Computed values

Calculations on CrInBr₃ (space group P2₁/c) with GGA-PBE (remark: other calculations of this phase find no net moment) yield a total magnetic moment of 4.0 μB/formula unit.

With r²SCAN+rVV10, we obtain for VW₃S₈ (space group P6̄m2) (remark: another spin order may be lower) a total magnetic moment of 0.93 μB/formula unit.

Calculations on B20 MnSi (space group P213) with LDA yield a total magnetic moment of 0.51 μB/formula unit.

With r²SCAN, we obtain for AlCrMoB₂ (space group Cmcm) a total magnetic moment of 0.00 μB/formula unit.